{"compound": "Co1 Ir1 Ni2 Os1 Pt3 Rh2", "space_group": "P4mm", "method": "DFT (r2SCAN)", "volume of the conventional unit cell (Z = 1) [Å³]": 134.8}
{"compound": "tetragonal zircon BiVO4", "method": "BLYP", "volume of the conventional unit cell [Å³]": 365.3, "number of formula units Z": 4, "volume per atom [Å³]": 15.22}
{"compound": "Ga3 Ni2", "space_group": "P-3m1", "method": "DFT-PBE", "volume of the conventional unit cell [Å³]": 70.80, "number of formula units Z": 1}
{"compound": "Ge1 Ni1", "space_group": "Pmmn", "method": "PET-OMat-S (machine-learned potential)", "volume of the conventional unit cell [Å³]": 53.02, "number of atoms in the cell": 4}
{"compound": "C1 In1 Lu3", "space_group": "Pm-3m", "method": "DFT-PBEsol", "volume of the conventional unit cell (Z = 1) [Å³]": 105.1}
{"compound": "scheelite-type BaMoO4", "space_group": "I41/a", "method": "vdW-DF3-opt2", "volume of the conventional unit cell (24 atoms) [Å³]": 397.9, "volume per atom [Å³]": 16.58}
{"compound": "Au1 In2 Pd6", "space_group": "C2/m", "method": "PET-OMat-S (machine-learned potential)", "volume of the conventional unit cell (Z = 2) [Å³]": 301.0}
{"compound": "F5 Fe1 Pd1", "space_group": "C2/c", "method": "DFT (r2SCAN)", "volume of the conventional unit cell [Å³]": 373.5, "number of atoms in the cell": 28}
{"compound": "Ir1 Li1 P1 Sc1", "space_group": "F-43m", "method": "vdW-DF3-opt1", "volume of the conventional unit cell (Z = 4) [Å³]": 222.2}
{"compound": "ordered Ba0.5Sr0.5Al", "space_group": "Cmcm", "method": "MACE-MPA-0 (machine-learned potential)", "volume of the conventional unit cell [Å³]": 628.1, "number of atoms in the cell": 16}
{"compound": "CeSmN2", "space_group": "R-3m", "method": "DFT (r2SCAN)", "volume of the conventional unit cell (hexagonal axes) [Å³]": 194.3, "number of atoms in the cell": 12}
{"compound": "Ir1 La6 Rh3", "space_group": "P2_1/m", "method": "r²SCAN+rVV10", "volume of the conventional unit cell (20 atoms) [Å³]": 556.2}
{"compound": "Co6 Ge6 U1", "space_group": "P6/mmm", "method": "DFT (r2SCAN)", "volume of the conventional unit cell [Å³]": 173.7, "number of formula units Z": 1, "volume per atom [Å³]": 13.36}
{"compound": "Bi1 Li1 Ru1 Zr1", "space_group": "F-43m", "method": "SevenNet-0+D3(BJ) (machine-learned potential)", "volume of the conventional unit cell [Å³]": 284.2, "number of atoms in the cell": 16, "volume per atom [Å³]": 17.76}
{"compound": "Li1 O3 Ti2", "space_group": "P-3m1", "method": "SevenNet-l3i5 (machine-learned potential)", "volume of the conventional unit cell (Z = 1) [Å³]": 56.93, "volume per atom [Å³]": 9.488}
{"compound": "Au4 In7 Pd1", "space_group": "P-43m", "method": "DFT (r2SCAN)", "volume of the conventional unit cell (Z = 1) [Å³]": 274.3, "volume per atom [Å³]": 22.86}
{"compound": "O2 Sc2 Se1", "space_group": "I4/mmm", "method": "DFT-PBE", "volume of the conventional unit cell (10 atoms) [Å³]": 150.1}
{"compound": "Ca3Mg5C16", "space_group": "Fmmm", "method": "DFT (r2SCAN)", "volume of the conventional unit cell (96 atoms) [Å³]": 1394}
{"compound": "Ni1 Ta2", "space_group": "Fmmm", "method": "DFT (r2SCAN)", "volume of the conventional unit cell (12 atoms) [Å³]": 184.8}
{"compound": "B2 Cl8 Rb1 Tl1", "space_group": "P-3", "method": "r²SCAN+rVV10", "volume of the conventional unit cell [Å³]": 319.4, "number of atoms in the cell": 12}
{"compound": "Ge1 Ni1 V1", "space_group": "P4/nmm", "method": "DFT (r2SCAN)", "volume of the conventional unit cell (Z = 2) [Å³]": 77.44}
{"compound": "ordered ZnS0.5Se0.5", "space_group": "Pmm2", "method": "DFT (r2SCAN)", "volume of the conventional unit cell (12 atoms) [Å³]": 253.2}
{"compound": "Al1 Ga1 In1 N4 Y1", "space_group": "Pm", "method": "DFT (LDA)", "volume of the conventional unit cell (8 atoms) [Å³]": 105.2}
{"compound": "C6H10Cl4N4Ni", "space_group": "P-1", "method": "HSE06+D3", "volume of the conventional unit cell (Z = 1) [Å³]": 309.7}